DFT results

With r2SCAN, we obtain for Ba2PdPt4In3 (space group #115) an electron occupation of the 5s subshell per indium atom of 1.4, a DOS-weighted average of E − E_F over occupied In 5s states of -5.81 eV, an electron occupation of the 5p subshell per indium atom of 2.1 and a DOS-weighted average of E − E_F over occupied In 5p states of -3.08 eV.

Calculations on Ca2Rh5ZnSi2 (space group #127) with r2SCAN yield an electron occupation of the 4d subshell per rhodium atom of 8.6, a DOS-weighted average of E − E_F over occupied Rh 4d states of -2.57 eV, an electron occupation of the 3d subshell per zinc atom of 10, a DOS-weighted average of E − E_F over occupied Zn 3d states of -6.84 eV, an electron occupation of the 3p subshell per silicon atom of 2.8 and a DOS-weighted average of E − E_F over occupied Si 3p states of -4.22 eV.

With r2SCAN, we obtain for Ca3Au9Zn2 (space group #71) an electron occupation of the 5d subshell per gold atom of 9.8, a DOS-weighted average of E − E_F over occupied Au 5d states of -4.58 eV, an electron occupation of the 3d subshell per zinc atom of 10 and a DOS-weighted average of E − E_F over occupied Zn 3d states of -7.68 eV.

Calculations on CsTlCuCl6 (space group #5) with r²SCAN+U+rVV10 yield an electron occupation of the 5p subshell per cesium atom of 6.0, a centroid of the occupied Cs 5p PDOS (E_VBM = 0) of -6.21 eV, an electron occupation of the 6s subshell per thallium atom of 1.0, a centroid of the occupied Tl 6s PDOS (E_VBM = 0) of -5.95 eV, an electron occupation of the 6p subshell per thallium atom of 1.3 and an electron occupation of the 3d subshell per copper atom of 9.3.

With r2SCAN, we obtain for BaSrZn2Ge2 (space group P-3m1) an electron occupation of the 4p subshell per germanium atom of 4.2 and a DOS-weighted average of E − E_F over occupied Ge 4p states of -1.92 eV.

Calculations on Ca2MnIr4P3 (space group #115) with r2SCAN yield an electron occupation of the 3d subshell per manganese atom of 5.7, a DOS-weighted average of E − E_F over occupied Mn 3d states of -2.86 eV, an electron occupation of the 5d subshell per iridium atom of 8.1, a DOS-weighted average of E − E_F over occupied Ir 5d states of -3.45 eV, an electron occupation of the 3p subshell per phosphorus atom of 3.7 and a DOS-weighted average of E − E_F over occupied P 3p states of -5.23 eV.

Calculations on CuAu5 (space group #123) with r2SCAN yield an electron occupation of the 3d subshell per copper atom of 9.8, a DOS-weighted average of E − E_F over occupied Cu 3d states of -2.53 eV, an electron occupation of the 5d subshell per gold atom of 9.8 and a DOS-weighted average of E − E_F over occupied Au 5d states of -4.38 eV.

With r2SCAN, we obtain for La2Pt4Zn3Ge (space group #115) an electron occupation of the 3d subshell per zinc atom of 10, a DOS-weighted average of E − E_F over occupied Zn 3d states of -7.34 eV, an electron occupation of the 4s subshell per germanium atom of 1.5, a DOS-weighted average of E − E_F over occupied Ge 4s states of -8.98 eV, an electron occupation of the 4p subshell per germanium atom of 3.0 and a DOS-weighted average of E − E_F over occupied Ge 4p states of -3.41 eV.

Calculations on NH4BAsO4F (space group #9) with r²SCAN+rVV10 yield an electron occupation of the 4s subshell per arsenic atom of 0.6, a centroid of the occupied As 4s PDOS (E_VBM = 0) of -8.70 eV, an electron occupation of the 4p subshell per arsenic atom of 1.2, a centroid of the occupied As 4p PDOS (E_VBM = 0) of -4.57 eV, an electron occupation of the 2p subshell per oxygen atom of 4.9 and a centroid of the occupied O 2p PDOS (E_VBM = 0) of -2.12 eV.

With r²SCAN+U, we obtain for Sr2YCu2NiO7 (space group #46) an electron occupation of the 2p subshell per oxygen atom of 5.2 and a centroid of the occupied O 2p PDOS (E_VBM = 0) of -2.57 eV.

With r2SCAN, we obtain for Ta2PdPt9 (space group #123) an electron occupation of the 5d subshell per tantalum atom of 3.8, a DOS-weighted average of E − E_F over occupied Ta 5d states of -4.20 eV, an electron occupation of the 4d subshell per palladium atom of 9.3, a DOS-weighted average of E − E_F over occupied Pd 4d states of -2.38 eV, an electron occupation of the 5d subshell per platinum atom of 8.9 and a DOS-weighted average of E − E_F over occupied Pt 5d states of -3.84 eV.

Calculations on Mg3CuAg2 (space group P4/mmm) with r2SCAN yield an electron occupation of the 3d subshell per copper atom of 9.9, a DOS-weighted average of E − E_F over occupied Cu 3d states of -3.10 eV, an electron occupation of the 4d subshell per silver atom of 9.9 and a DOS-weighted average of E − E_F over occupied Ag 4d states of -5.42 eV.